DFT results

Within r2SCAN, Ru3TmB2 in P6/mmm (remark: 4f moments left out) is found to have a magnetic moment per formula unit of 0.00 μB.

tetradymite-type Sb2Te2Se in R-3m was studied in rev-vdW-DF2, where its magnetic moment per formula unit equals 0.00 μB.

URb2Br6 in C2/m was studied in r²SCAN+rVV10, where its magnetic moment per formula unit equals 0.00 μB.

Sn2Ti2La2C in I4/mmm was studied in r2SCAN, where its magnetic moment per formula unit equals 1.99 μB.

Within PBEsol, MoCoB in P-62m is found to have a magnetic moment per formula unit of 0.17 μB.

Within r²SCAN+rVV10, Cd3I5 in P3m1 is found to have a magnetic moment per formula unit of 0.00 μB.

Within HSE06, K4TlF5 in Immm is found to have a magnetic moment per formula unit of 0.00 μB.

SrHfO3 in Pnma was studied in r2SCAN, where its magnetic moment per formula unit equals 0.00 μB.

Within r2SCAN, Ni2Ti3Hf2 in C2/m is found to have a magnetic moment per formula unit of 0.00 μB.

Ga3Eu2Si in P6/mmm was studied in r2SCAN, where its magnetic moment per formula unit equals 14.2 μB.

NiPtCo2Fe4 in Amm2 was studied in LAK (remark: another spin order may be lower), where its magnetic moment per formula unit equals 16.7 μB.

Within r2SCAN, CaMg3SiN4 in I41/a is found to have a magnetic moment per formula unit of 0.00 μB.

Mn2PrNaSe4 in Imma was studied in r2SCAN (remark: 4f moments left out), where its magnetic moment per formula unit equals 0.00 μB.

Within r²SCAN+rVV10, PuTl3Na3Br8 in R-3m is found to have a magnetic moment per formula unit of 0.00 μB.

kirchhoffite (CsSi2BO6) was studied in r2SCAN, where its magnetic moment per formula unit equals 0.00 μB.

Within r2SCAN, Rh3La4Ca3 in I-43d is found to have a magnetic moment per formula unit of 0.00 μB.

Within r2SCAN, Ni2Mn3Si in Fd-3m (remark: the magnetic order is undecided) is found to have a magnetic moment per formula unit of 4.21 μB.

CrFe2Mn3O8 in R3m was studied in r²SCAN+U (remark: the magnetic order is undecided), where its magnetic moment per formula unit equals 13.00 μB.

Within r²SCAN+U, Fe2(SeO4)3 (ferric selenate) in P2_1/c is found to have a magnetic moment per formula unit of 0.00 μB.

Within r²SCAN+SOC, AuAgPd4Cr2 in I4/mmm (remark: another spin order may be lower) is found to have a magnetic moment per formula unit of 7.43 μB.

Within r2SCAN, Ca9CdO10 in Cmmm is found to have a magnetic moment per formula unit of 0.00 μB.

Within r²SCAN+rVV10, Be2MgAs2 in P-3m1 is found to have a magnetic moment per formula unit of 0.00 μB.

Within r2SCAN, MoTaSr2O6 in I4/m is found to have a magnetic moment per formula unit of 0.00 μB.

Within r²SCAN+rVV10, NpAg2BaBr8 in P-1 is found to have a magnetic moment per formula unit of 3.0 μB.

Sr2NiIr2 in P4/mbm was studied in r2SCAN, where its magnetic moment per formula unit equals 0.00 μB.

Within r2SCAN, Mg3Mn2HgSe6 in P3m1 (remark: not the ground state) is found to have a magnetic moment per formula unit of 10.00 μB.

ReGd2C2 in Pnma was studied in r2SCAN, where its magnetic moment per formula unit equals 0.00 μB.

Within PBE, cubic Laves phase Ni2Pr (remark: 4f moments left out) is found to have a magnetic moment per formula unit of 0.00 μB.

Hf3Cr2FeAu3Si6 in F222 was studied in PBEsol (remark: another spin order may be lower), where its magnetic moment per formula unit equals 4.31 μB.

InB in P2/m was studied in r2SCAN, where its magnetic moment per formula unit equals 0.00 μB.

Within PBE, Ti3NbO8 in C222 is found to have a magnetic moment per formula unit of 0.39 μB.

Sn2InCo9 in P-3m1 was studied in r2SCAN (remark: another spin order may be lower), where its magnetic moment per formula unit equals 13.77 μB.